Calculated properties

Formula  Space group  Method  Result
LaMg2Rh2  I4/mmm  r²SCAN  Mg quadrupolar coupling magnitude 0.780 MHz; maximum magnesium nuclear quadrupole resonance (NQR) frequency 0.234 MHz; electric field gradient Vzz at Rh -3.05 ×10²¹ V/m²; η of the EFG at Rh 0.00
La3Ti2N6 (lanthanum titanium nitride)  I4/mmm, No. 139  r²SCAN  perceptual lightness L* 62; CIELAB a* 2; yellowness (b*) 3; CIELAB chroma C* 4